{"compound": "MgZn2Rh3O8", "space_group": "R-3m", "method": "r2SCAN meta-GGA", "magnetic moment [μB per atom]": 0.00}
{"compound": "tetragonal CoZnMg₁₄O₁₆", "space_group": "No. 123", "method": "r²SCAN+U", "quadrupole coupling size (Co) [MHz]": 109, "highest NQR line (Co) [MHz]": 23.4}